DFT results

Task: estimate the r2SCAN+rVV10 result for W$_2$Te$_3$Se in No. 6.
Answer: vacuum potential jump across the isolated layer 0.41 eV, monolayer thickness between outermost atomic centers 3.94 Å, single-layer strain on separation from the parent crystal -0.2 %, interlayer spacing in the crystal 7.12 Å and shortest interlayer contact 3.80 Å